Calculated properties

Compound; Symmetry; Functional; Remark; Pugh ratio (K/G); Longitudinal wave velocity [km/s]; S-wave velocity V_S [km/s]; Average sound velocity [km/s]; T_Debye [K]; Minimum lattice thermal conductivity [W/(m K)]
Mg7In2; P-31m; r2SCAN; metallic, and in good metals electrons carry most of the heat; 2.19; 4.61; 2.46; 2.74; 288; 0.66
tetragonal As2NbNi9; P4/mmm, tetragonal; r2SCAN; metallic, and in good metals electrons carry most of the heat; 2.65; 5.74; 2.88; 3.23; 425; 1.3
tetragonal InSnZr4; P4/mcc, tetragonal; r2SCAN; metallic, and in good metals electrons carry most of the heat; 1.70; 5.08; 2.92; 3.24; 339; 0.75
orthorhombic H4MgN12P6; Cmce, orthorhombic; r2SCAN; -; 1.26; 8.95; 5.56; 6.12; 860; 2.5
tetragonal CMgSc2Zr; P4/mmm, tetragonal; r2SCAN; metallic, and in good metals electrons carry most of the heat; 1.33; 7.32; 4.49; 4.96; 549; 1.3
orthorhombic CuNaS3Zr; Cmcm, orthorhombic; r2SCAN; -; 2.55; 4.31; 2.19; 2.45; 271; 0.67
monoclinic Al2Ge2O7; C2/c, monoclinic; r2SCAN; -; 1.79; 7.17; 4.06; 4.51; 596; 1.7
monoclinic MnTe4V; P2/m, monoclinic; r2SCAN+rVV10; metallic, and in good metals electrons carry most of the heat; 2.18; 2.89; 1.54; 1.72; 171; 0.37
tetragonal Ga5RhRu4; P4/mmm, tetragonal; r2SCAN; metallic, and in good metals electrons carry most of the heat; 2.19; 5.84; 3.11; 3.47; 435; 1.2
hexagonal La3Pd2RhSn3; P-62m, hexagonal; r2SCAN; metallic, and in good metals electrons carry most of the heat; 2.18; 4.19; 2.23; 2.50; 259; 0.58
CaMgCu4; F-43m; r2SCAN; metallic, and in good metals electrons carry most of the heat; 2.58; 4.78; 2.42; 2.71; 324; 0.86
beta-Li3PO4; Pmn21; r2SCAN; -; 1.69; 7.42; 4.27; 4.74; 665; 2.0
monoclinic ordered MgSiAs0.5P1.5; C2, monoclinic; r2SCAN; -; 2.08; 6.85; 3.71; 4.14; 443; 1.0
tetragonal SiTi8; I4/mmm, tetragonal; r2SCAN; metallic, and in good metals electrons carry most of the heat; 2.42; 6.39; 3.30; 3.69; 432; 1.1
tetragonal BaNd2O5Zn; I4/mcm, tetragonal; r2SCAN; -; 1.87; 5.55; 3.10; 3.45; 419; 1.1
orthorhombic La3Mg4Sr; Pmmm, orthorhombic; r2SCAN; metallic, and in good metals electrons carry most of the heat; 1.61; 3.82; 2.22; 2.47; 230; 0.45
ZnGaAsS; R3m; r2SCAN; -; 1.76; 5.24; 2.98; 3.31; 356; 0.81
monoclinic B2CuF8; C2/m, monoclinic; r2SCAN+rVV10; -; 1.90; 3.14; 1.75; 1.95; 257; 0.73
cubic Al2IrLi; Fm-3m, cubic; r2SCAN; metallic, and in good metals electrons carry most of the heat; 2.16; 5.54; 2.96; 3.31; 414; 1.1
triclinic NaSCN·2H2O; P-1, triclinic; r2SCAN+rVV10; -; 2.77; 4.18; 2.06; 2.32; 299; 0.87
olivine-type Mg2S4Sn; -; r2SCAN; -; 1.93; 5.40; 2.99; 3.33; 354; 0.81
trigonal InSe3Sn; P-31m, trigonal; r2SCAN+rVV10; -; 2.51; 2.86; 1.46; 1.64; 161; 0.35
orthorhombic GaLaOSe2; Pca21, orthorhombic; r2SCAN; -; 1.68; 4.17; 2.40; 2.67; 283; 0.64
tetragonal NbTa2W; P4/mmm, tetragonal; r2SCAN; metallic, and in good metals electrons carry most of the heat; 3.70; 4.44; 1.98; 2.24; 257; 0.70
S4Y2Zn thiospinel; -; r2SCAN; -; 2.24; 5.54; 2.93; 3.28; 340; 0.77
Sc5GaTe4; I4/m; r2SCAN; metallic, and in good metals electrons carry most of the heat; 1.64; 4.66; 2.70; 3.00; 306; 0.66
monoclinic AgO8W2Y; P2/c, monoclinic; r2SCAN; -; 2.90; 4.54; 2.20; 2.48; 316; 0.91
triclinic Ca7Mn7O23SrTi; P1, triclinic; r2SCAN+U; metallic, and in good metals electrons carry most of the heat; 1.99; 7.90; 4.33; 4.83; 647; 1.9
monoclinic Fe2Ge2NSr2; C2/m, monoclinic; r2SCAN; metallic, and in good metals electrons carry most of the heat; 1.44; 4.47; 2.68; 2.97; 328; 0.75
CaIrInSn; Amm2; r2SCAN; metallic, and in good metals electrons carry most of the heat; 2.06; 3.93; 2.13; 2.38; 252; 0.58
La5Al2As; I4/mcm; r2SCAN; metallic, and in good metals electrons carry most of the heat; 1.97; 3.76; 2.07; 2.31; 222; 0.46
HfPtAg; P4/nmm; r2SCAN; metallic, and in good metals electrons carry most of the heat; 2.39; 4.00; 2.08; 2.32; 264; 0.66